First-principles data

N12 run on ZrVMo2N4 (No. 2) (remark: doubtful: it includes the strain energy of another functional's geometry) finished: energy relative to the P2/m order with 44% unlike pairs = -4.082 meV/atom